r2SCAN predicts that Ga6ScY (No. 123) has a principal EFG component Vzz at the Y site of 1.53 ×10²¹ V/m², an yttrium electric field gradient (EFG) asymmetry parameter of 0.00, a principal EFG component Vzz at the Sc site of -0.77 ×10²¹ V/m², a scandium electric field gradient (EFG) asymmetry parameter of 0.00, a Sc NQCC (absolute value) of 4.11 MHz and a highest Sc NQR frequency of 0.882 MHz.

r²SCAN+U shifted to the HSE06 gap gives MnSr2BaO5 (No. 140) a static refractive index n(0) of 2.01, an ε∞ of 4.02, an index of refraction at 589 nm of 2.10, a Δn(λ → ∞) of 0.116, a birefringence at a wavelength of 589 nm of 0.140 and an Abbe no. of 9.1.

r²SCAN+rVV10 with HSE06 band edges gives P63mc MgTe(10-10) on P-3m1 MgAl2C2(0001) a band offset VBM(film) − VBM(substrate) of -0.608 eV and a band offset CBM(film) − CBM(substrate) of -0.0207 eV.

LDA predicts that Fe2BaC2 (No. 139) (+1.5% equibiaxial strain in (001)) has a theoretical Eg of 0.00 eV.

r2SCAN predicts that AuIr2B2 (No. 139) has an average net Bader charge per Ir atom of -0.41 e, an average net Bader charge per Au atom of -0.27 e and an average net Bader charge per B atom of 0.54 e.

r2SCAN gives Rh2CoHf (No. 123) a spectral reflectance R(λ) at 450 nm of 57 %, a spectral reflectance R(λ) at 550 nm of 52 %, a spectral reflectance R(λ) at 633 nm of 48 % and a spectral reflectance R(λ) at 650 nm of 48 %.

r²SCAN+rVV10 gives melt-quenched amorphous Si0.256C0.744:H (14 at.% H, 2.324 g/cm3) (remark: a learned potential made the glass) a system pressure of 2.5 GPa.

r²SCAN+rVV10 gives Bi3Ca4 (No. 220) an unscreened plasma frequency of 1.95 eV, an rms electron group velocity at EF of 2.49 ×10⁵ m/s and a λ × ρ0 of 36.4 ×10⁻¹⁶ Ω m².